Formula	Space group	Method	Result	experiment
Pd2V2O7	C2/c	DFT (r2SCAN)	band-gap shift per unit pressure -40.9 meV/GPa; calculated band gap volume deformation potential 0.52 eV; calculated derivative of the smallest direct gap with respect to ln V -0.80 eV; bulk modulus 12.8 GPa	-
Gd$_{2}$O$_{3}$	No. 206	DFT (r2SCAN)	band-gap shift per unit pressure 8.7 meV/GPa; calculated band gap volume deformation potential -1.23 eV; calculated derivative of the smallest direct gap with respect to ln V -1.61 eV; slope of ln(magnetic moment) vs. ln(volume) 0.02; bulk modulus 142 GPa	bulk modulus = 118 GPa (cubic C-type, Birch-Murnaghan fit with free pressure derivative 13.9, uncertainty 21 GPa, high-pressure XRD)
GaCl$_{2}$	No. 52	r2SCAN+rVV10	band-gap shift per unit pressure -326 meV/GPa; calculated band gap volume deformation potential 5.36 eV; calculated derivative of the smallest direct gap with respect to ln V 5.46 eV; bulk modulus 16.4 GPa	-
Ca$_{2}$PtRhO$_{6}$	No. 12	DFT (r2SCAN)	band-gap shift per unit pressure -2.0 meV/GPa; calculated band gap volume deformation potential 0.35 eV; calculated derivative of the smallest direct gap with respect to ln V 0.48 eV; slope of ln(magnetic moment) vs. ln(volume) 0.27; bulk modulus 171 GPa	-
CeMn(AsO4)2	I-4m2	r2SCAN+U	band-gap shift per unit pressure -22.3 meV/GPa; calculated band gap volume deformation potential 2.79 eV; calculated derivative of the smallest direct gap with respect to ln V 2.87 eV; slope of ln(magnetic moment) vs. ln(volume) 0.04; bulk modulus 125 GPa	-
AlNbBr8	Cmcm	r2SCAN+rVV10	band-gap shift per unit pressure -111 meV/GPa; calculated band gap volume deformation potential 1.23 eV; calculated derivative of the smallest direct gap with respect to ln V 1.22 eV; bulk modulus 11.1 GPa	-
BaPd4O8	R-3m	DFT (r2SCAN)	band-gap shift per unit pressure -20.0 meV/GPa; calculated band gap volume deformation potential 1.52 eV; calculated derivative of the smallest direct gap with respect to ln V 1.46 eV; slope of ln(magnetic moment) vs. ln(volume) 0.12; bulk modulus 76.1 GPa	-
InAlSe3	Cmc21	r2SCAN+rVV10	band-gap shift per unit pressure -21.9 meV/GPa; calculated band gap volume deformation potential 0.64 eV; bulk modulus 29.4 GPa	-
Ca$_{4}$O$_{3}$F$_{2}$	No. 12	DFT (r2SCAN)	band-gap shift per unit pressure 58.1 meV/GPa; calculated band gap volume deformation potential -4.88 eV; calculated derivative of the smallest direct gap with respect to ln V -4.88 eV; bulk modulus 84.0 GPa	-
Ca$_{3}$FeAlSi$_{3}$O$_{12}$	No. 206	r2SCAN+U	band-gap shift per unit pressure 11.2 meV/GPa; calculated band gap volume deformation potential -1.82 eV; calculated derivative of the smallest direct gap with respect to ln V -1.82 eV; slope of ln(magnetic moment) vs. ln(volume) 0.00; bulk modulus 163 GPa	-
LiMg(SO$_{4}$)F	No. 2	DFT (r2SCAN)	band-gap shift per unit pressure 80.4 meV/GPa; calculated band gap volume deformation potential -4.86 eV; calculated derivative of the smallest direct gap with respect to ln V -5.21 eV; bulk modulus 60.5 GPa	-
Ba$_{2}$TeF$_{2}$	No. 139	r2SCAN+rVV10	band-gap shift per unit pressure 20.3 meV/GPa; calculated band gap volume deformation potential -0.90 eV; calculated derivative of the smallest direct gap with respect to ln V -0.79 eV; bulk modulus 44.6 GPa	-
Sr$_{2}$ZnSnS$_{5}$	No. 36	DFT (r2SCAN)	band-gap shift per unit pressure -20.4 meV/GPa; calculated band gap volume deformation potential 0.92 eV; calculated derivative of the smallest direct gap with respect to ln V 0.92 eV; bulk modulus 44.9 GPa	-
LaSbO$_{4}$	No. 14	DFT (r2SCAN)	band-gap shift per unit pressure 38.8 meV/GPa; calculated band gap volume deformation potential -5.62 eV; bulk modulus 145 GPa	-
LaAgSn2Te4	P2/m	r2SCAN+rVV10	band-gap shift per unit pressure -73.6 meV/GPa; calculated band gap volume deformation potential 3.51 eV; calculated derivative of the smallest direct gap with respect to ln V 3.33 eV; bulk modulus 47.7 GPa	-
C$_{11}$H$_{12}$N$_{4}$	No. 2	r2SCAN+rVV10	band-gap shift per unit pressure -128 meV/GPa; calculated band gap volume deformation potential 1.43 eV; calculated derivative of the smallest direct gap with respect to ln V 1.31 eV; bulk modulus 11.2 GPa	-